Crystal, Space group, Functional, Conventional cell volume (hexagonal axes) [Å³], Number of formula units Z
In3Ga2AsSb4, R3m, HSE06 hybrid DFT, 938.3, 3